compound & symmetry & functional & result \\
\hline
lanthanum magnesium aluminum oxide (La8MgAl7O24) & Pm-3m, No. 221 & DFT-r2SCAN & zz component of the La electric-field-gradient tensor in its principal axis system -0.01 ×10²¹ V/m²; zz component of the Mg electric-field-gradient tensor in its principal axis system 0.00 ×10²¹ V/m² \\
lanthanum gold zinc silicide (LaAu2ZnSi) & I-4m2, No. 119 & DFT-r2SCAN & zz component of the La electric-field-gradient tensor in its principal axis system 7.36 ×10²¹ V/m²; asymmetry parameter η of the La EFG tensor 0.00; unsigned quadrupole coupling constant (QCC) of La 36.7 MHz; highest La NQR frequency 7.85 MHz; zz component of the Zn electric-field-gradient tensor in its principal axis system -1.51 ×10²¹ V/m²; asymmetry parameter η of the Zn EFG tensor 0.00 \\
magnesium chromium oxide (MgCr2O4) & Cmcm, No. 63 & r2SCAN+U & zz component of the Mg electric-field-gradient tensor in its principal axis system 2.33 ×10²¹ V/m²; asymmetry parameter η of the Mg EFG tensor 0.31; unsigned quadrupole coupling constant (QCC) of Mg 11.2 MHz; highest Mg NQR frequency 3.30 MHz; zz component of the Cr electric-field-gradient tensor in its principal axis system -3.57 ×10²¹ V/m²; asymmetry parameter η of the Cr EFG tensor 0.09 \\
tantalum manganese boride (Ta3MnB7) & Cmcm, No. 63 & DFT-r2SCAN & zz component of the Mn electric-field-gradient tensor in its principal axis system 2.88 ×10²¹ V/m²; asymmetry parameter η of the Mn EFG tensor 0.12; unsigned quadrupole coupling constant (QCC) of Mn 23.0 MHz; highest Mn NQR frequency 6.88 MHz \\
sodium iron chloride (Na2FeCl4) & Pbam, No. 55 & r2SCAN+U & zz component of the Na electric-field-gradient tensor in its principal axis system -0.45 ×10²¹ V/m²; asymmetry parameter η of the Na EFG tensor 0.50; unsigned quadrupole coupling constant (QCC) of Na 1.14 MHz; highest Na NQR frequency 0.595 MHz; zz component of the Fe electric-field-gradient tensor in its principal axis system 17.3 ×10²¹ V/m²; asymmetry parameter η of the Fe EFG tensor 0.09 \\
La2Pd3AgAs4 & P-4m2 & DFT-r2SCAN & zz component of the La electric-field-gradient tensor in its principal axis system 1.00 ×10²¹ V/m²; asymmetry parameter η of the La EFG tensor 0.16; unsigned quadrupole coupling constant (QCC) of La 4.97 MHz; highest La NQR frequency 1.06 MHz; zz component of the Ag electric-field-gradient tensor in its principal axis system 0.85 ×10²¹ V/m²; asymmetry parameter η of the Ag EFG tensor 0.00 \\
Sc5MgRh4 & P4/mmm & DFT-r2SCAN & zz component of the Mg electric-field-gradient tensor in its principal axis system 0.57 ×10²¹ V/m²; asymmetry parameter η of the Mg EFG tensor 0.00; unsigned quadrupole coupling constant (QCC) of Mg 2.74 MHz; highest Mg NQR frequency 0.822 MHz \\
strontium silver lead chloride (SrAg2PbCl8) & P-1, No. 2 & r2SCAN+rVV10 & zz component of the Pb electric-field-gradient tensor in its principal axis system -3.83 ×10²¹ V/m²; asymmetry parameter η of the Pb EFG tensor 0.30 \\
barium neptunium molybdenum oxide (Ba2NpMoO6) & I4/m, No. 87 & r2SCAN+U & zz component of the Ba electric-field-gradient tensor in its principal axis system -3.38 ×10²¹ V/m²; asymmetry parameter η of the Ba EFG tensor 0.21; unsigned quadrupole coupling constant (QCC) of Ba 19.3 MHz; highest Ba NQR frequency 9.72 MHz; zz component of the Mo electric-field-gradient tensor in its principal axis system -1.54 ×10²¹ V/m²; asymmetry parameter η of the Mo EFG tensor 0.57 \\
C8H7BrClNO & P2_1/c, No. 14 & r2SCAN+rVV10 & zz component of the O electric-field-gradient tensor in its principal axis system -14.6 ×10²¹ V/m²; asymmetry parameter η of the O EFG tensor 0.32; unsigned quadrupole coupling constant (QCC) of O 9.05 MHz; highest O NQR frequency 2.66 MHz; zz component of the N electric-field-gradient tensor in its principal axis system -7.10 ×10²¹ V/m²; asymmetry parameter η of the N EFG tensor 0.44 \\
C9H4N2O4Pb & P2_1/c, No. 14 & r2SCAN+rVV10 & zz component of the Pb electric-field-gradient tensor in its principal axis system -22.5 ×10²¹ V/m²; asymmetry parameter η of the Pb EFG tensor 0.31 \\
calcium chromium nitride (Ca2CrN3) & P-1, No. 2 & DFT-r2SCAN & zz component of the Cr electric-field-gradient tensor in its principal axis system -4.88 ×10²¹ V/m²; asymmetry parameter η of the Cr EFG tensor 0.93; unsigned quadrupole coupling constant (QCC) of Cr 17.7 MHz; highest Cr NQR frequency 10.0 MHz \\
Ba2BN2Cl & I4132 & DFT-r2SCAN & zz component of the B electric-field-gradient tensor in its principal axis system -3.40 ×10²¹ V/m²; asymmetry parameter η of the B EFG tensor 0.02; unsigned quadrupole coupling constant (QCC) of B 3.33 MHz; highest B NQR frequency 1.67 MHz; zz component of the N electric-field-gradient tensor in its principal axis system 1.37 ×10²¹ V/m²; asymmetry parameter η of the N EFG tensor 0.90 \\
Ge2 La6 Mg1 Se14 & P3, No. 143 & r2SCAN+rVV10 & zz component of the Mg electric-field-gradient tensor in its principal axis system 0.18 ×10²¹ V/m²; asymmetry parameter η of the Mg EFG tensor 0.00; unsigned quadrupole coupling constant (QCC) of Mg 0.865 MHz; highest Mg NQR frequency 0.259 MHz \\
strontium aluminum chloride (SrAl2Cl8) & I4_1/acd, No. 142 & r2SCAN+rVV10 & zz component of the Sr electric-field-gradient tensor in its principal axis system -1.17 ×10²¹ V/m²; asymmetry parameter η of the Sr EFG tensor 0.07; unsigned quadrupole coupling constant (QCC) of Sr 8.60 MHz; highest Sr NQR frequency 1.43 MHz; zz component of the Al electric-field-gradient tensor in its principal axis system -0.82 ×10²¹ V/m²; asymmetry parameter η of the Al EFG tensor 0.08 \\
VSeCl & C2/m & r2SCAN+rVV10 & zz component of the Cl electric-field-gradient tensor in its principal axis system -4.19 ×10²¹ V/m²; asymmetry parameter η of the Cl EFG tensor 0.63; unsigned quadrupole coupling constant (QCC) of Cl 8.28 MHz; highest Cl NQR frequency 4.40 MHz \\